DFT results

At the r2SCAN meta-GGA level, Fe5O8 (space group R-3m) shows a unit-cell volume (hexagonal axes) of 418.1 Å³ and a number of atoms in the cell of 39.